Simulation summary

## tetragonal La-Zr-Zn compound LaZr4Zn5 (space group P4/mmm, no. 123)
r2SCAN results
interband ε_2 at 3 eV: 14
interband ε_2 at 5 eV: 6.1

## YIr3B2 (space group P6/mmm)
r2SCAN results
interband ε_2 at 3 eV: 18
interband ε_2 at 5 eV: 11

## monoclinic Sr-Au-Zn-Al compound Sr2Au6ZnAl (space group C2/m, no. 12)
r2SCAN results
interband ε_2 at 0.5 eV: 79
interband ε_2 at 0.75 eV: 40
interband ε_2 at 1 eV: 37
interband ε_2 at 1.25 eV: 31
interband ε_2 at 1.5 eV: 22
interband ε_2 at 2 eV: 14

## ScMoFe4 (space group F-43m)
r2SCAN results
interband ε_2 at 3 eV: 15
interband ε_2 at 5 eV: 9.2

## Ru2GaSn (space group Fm-3m)
r2SCAN results
interband ε_2 at 3 eV: 9.9
interband ε_2 at 5 eV: 6.0

## orthorhombic Mg-Bi compound Mg5Bi (space group Cmmm, no. 65)
r2SCAN results
interband ε_2 at 0.5 eV: 75
interband ε_2 at 0.75 eV: 47
interband ε_2 at 1 eV: 51
interband ε_2 at 1.25 eV: 35
interband ε_2 at 1.5 eV: 24
interband ε_2 at 2 eV: 19

## tetragonal strontium yttrium boride (SrYB12) (space group P4/mmm, no. 123)
r2SCAN results
interband ε_2 at 0.5 eV: 8.2
interband ε_2 at 0.75 eV: 4.2
interband ε_2 at 1 eV: 10
interband ε_2 at 1.25 eV: 3.2
interband ε_2 at 1.5 eV: 1.6
interband ε_2 at 2 eV: 0.83

## orthorhombic W-Cu-Al compound WCuAl2 (space group Cmmm, no. 65)
r2SCAN results
interband ε_2 at 0.5 eV: 28
interband ε_2 at 0.75 eV: 22
interband ε_2 at 1 eV: 21
interband ε_2 at 1.25 eV: 18
interband ε_2 at 1.5 eV: 19
interband ε_2 at 2 eV: 17

## Sr2Sb2Te (space group I4/mmm)
r2SCAN+rVV10 results
interband ε_2 at 0.5 eV: 0.24
interband ε_2 at 0.75 eV: 8.0
interband ε_2 at 1 eV: 11
interband ε_2 at 1.25 eV: 3.6
interband ε_2 at 1.5 eV: 2.0
interband ε_2 at 2 eV: 1.3

## tetragonal Mg-Ir-Ag compound Mg2IrAg (space group P4/mmm, no. 123)
r2SCAN results
interband ε_2 at 0.5 eV: 39
interband ε_2 at 0.75 eV: 37
interband ε_2 at 1 eV: 32
interband ε_2 at 1.25 eV: 21
interband ε_2 at 1.5 eV: 19
interband ε_2 at 2 eV: 17

## rhombohedral La-Ir compound La4Ir3 (space group R-3m, no. 166)
r2SCAN results
interband ε_2 at 3 eV: 15
interband ε_2 at 5 eV: 10

## Sc5Al2Sb (space group I4/mcm)
r2SCAN results
interband ε_2 at 3 eV: 8.8
interband ε_2 at 5 eV: 7.5